[r2SCAN+rVV10] C21H19N3O4 (space group P1): formation energy = -0.2 eV per atom
[WC] LiNbO3-type MgTiO3 (space group R3c): calculated widest gap near the Fermi level = 3.448 eV, calculated gap between filled and empty levels = 3.448 eV [lab value: MgTiO3 (R-3): band gap = 3.7 eV (298 K)]
[r2SCAN+U] Tl2UCl6 (space group P2_1/c): electrons per atom (filled shells, Tl 6s) = 2.0, band centre from the valence band top (filled shells, Tl 6s) = -3.55 eV, electrons per atom (filled shells, Tl 6p) = 0.6, electrons per atom (filled shells, U 6d) = 2.2, electrons per atom (filled shells, U 5f) = 2.8, band centre from the valence band top (filled shells, U 5f) = -0.79 eV
[r2SCAN] Ba3YB24 (space group P4/mmm): colour CIELAB (L*) = 58, colour CIELAB (a*) = -2, colour CIELAB (b*) = -6, colour CIELAB (C*) = 6
[r2SCAN+rVV10] Sn2SiSSe5 (space group P3m1), on the lattice of Sn2GeSSe5: mean distance to the nearest neighbour = 2.622 Å, mean distance from the Si site to its 6 nearest neighbours = 2.506 Å
[r2SCAN] LuMg2Ir (space group Cmcm), (001) surface plane: work function = 3.2 eV
[r2SCAN] ordered ZnSe0.75S0.25 (space group P-43m): elastic constant (C11) = 93.9 GPa, elastic constant (C12) = 55.1 GPa, elastic constant (C44) = 43.2 GPa
[r2SCAN shifted to the HSE06 gap] HfS (space group I4_1md): calculated onset above band gap = 0.12 eV, onset of direct absorption at 10 per μm = 1.11 eV, direct absorption at 589 nm = 66 per μm, efficiency of an ideal solar cell 0.5 μm thick by direct absorption = 5.8 %
[r2SCAN] Cu6As (space group P6_3/m), (10-10) surface plane: surface energy = 1.0 J/m²
[r2SCAN] Ni5Ru2 (space group C2/c), (11-3) surface plane: work function = 4.8 eV
[PBEsol] ZnAl2Se3Te (space group P1): static dielectric constant = 10
[r2SCAN+U] Fe9Ti3O16 (space group P1): net magnetic moment = 1.0 μB per atom
[r2SCAN+rVV10] Ba2SrBi2 (space group P4/mbm): formation energy = -1.1 eV per atom
[r2SCAN+rVV10] cubic FeNi3(111)/rhombohedral InF3(0001): shortest distance across = 1.92 Å, interface dipole = 0.12 eV
[r2SCAN+rVV10] Bi4Po2O9Br2 (space group P4mm): distance to the next valence band = 0.04 eV
[r2SCAN] LaBi3Ti3O12 (space group Pc): nearest neighbours (Ti–O) = 1.76 Å, nearest neighbours (Bi–O) = 2.19 Å, nearest neighbours (La–O) = 2.46 Å